Computed values

When ScN (P6_3/mmc) is calculated with rev-vdW-DF2, the unit cell volume is 46.91 Å³ and the number of atoms in the cell is 4. We ran PBE on W7Re (P-4m2) and found that its unit cell volume is 129.1 Å³ and its number of formula units Z is 1. When NbWC2 (P-6m2) is calculated with PBE, the unit cell volume is 44.16 Å³, the number of atoms in the cell is 4 and the volume per atom is 11.04 Å³. When La5ThNbO12 (P1) is calculated with r2SCAN, the unit cell volume is 303.1 Å³, the number of atoms in the cell is 19 and the volume per atom is 15.95 Å³. When RbAu3Te2 (P-3m1) is calculated with PBEsol, the unit cell volume is 191.6 Å³, the number of formula units Z is 1 and the volume per atom is 31.94 Å³. We ran PET-OMAD-S (machine-learned potential) on Cd2HgZnTe4 (Pmm2) and found that its unit cell volume is 261.3 Å³ and its number of atoms in the cell is 8. We ran r2SCAN on CsTaF6 (Fm-3m) and found that its unit cell volume is 956.2 Å³ and its number of formula units Z is 4. We ran r2SCAN on Mg3HgBe4F16 (P-4) and found that its unit cell volume is 230.2 Å³ and its number of formula units Z is 1.